Calculations on Ba₂YTiO₆ (barium yttrium titanium oxide) (space group Fm3̄m, No. 225) with r2SCAN yield a bulk modulus of 139 GPa. With r2SCAN, we obtain for MoNiP₂ (molybdenum nickel phosphide) (space group P6₃/mmc, No. 194) an electron–phonon coupling constant λ of 0.25, a partial λ of the lowest three phonon branches relative to λ_tot of 33 %, a Tc of 0.00 K, a Tc^aniso of 0.00 K, an electronic specific heat coefficient γ including electron-phonon enhancement of 3.1 mJ/(K² mol of formula units) and a N_↑(EF) + N_↓(EF) of 0.26 per eV per atom. Calculations on In_Ge in ordered Ge₀.₁₈₇₅Si₀.₈₁₂₅ (space group P1, No. 1) (position 1a, x/a = 0.5, y/b = 0.82, z/c = 0.06) with r2SCAN with HSE06 band edges yield a number of unpaired spins in charge state 0 of 1 and a number of unpaired spins in charge state -1 of 0.00. Calculations on C₈H₄MnO₄ (space group P2/c, No. 13) with r2SCAN+rVV10 yield a bulk modulus of 22 GPa. Calculations on C₂H₉NO₆P₂ (space group P1̄, No. 2) with r2SCAN+rVV10 yield an energy above the convex hull of 76 meV atom⁻¹, an energy of cohesion of 4.34 eV/atom and a density ρ of 1.96 g/cm³. With LDA, we obtain for HfSi₄C₃Ge₂ (space group Cm, No. 8) a mean density of states in a window of roughly ±0.2 eV centred on EF of 0.199 states/eV per atom. Calculations on TlCaFe₂Br₈ (thallium calcium iron bromide) (space group P1, No. 1) with r2SCAN+U+rVV10 yield an energy above the convex hull of 69 meV atom⁻¹, a density ρ of 4.28 g/cm³ and a DFT+SOC formation energy of -1.087 eV/atom. With PBEsol, we obtain for InSnSb (indium tin antimonide) (space group R3m, No. 160) a formation energy of 0.00 eV/atom.